When B33 ZrPt is calculated with r²SCAN, the shear modulus is 59 GPa and the Young's modulus is 159 GPa. When Ag2ZrF7 (C2/c) is calculated with HSE06, the theoretical band gap is 0.76 eV.